compound & space group & theory & remark & total magnetic moment [μB/formula unit] \\
\hline
CrKCl₂ & I4/mcm & r2SCAN+U & - & 0.00 \\
TbY2AuZn2 & P-3m1 & HSE06 & another spin order may be lower & 6.43 \\
Co₂ScSi₂ & I4/mmm & r²SCAN & - & 0.00 \\
L12 Ni₃Cu & - & PBEsol & - & 1.45 \\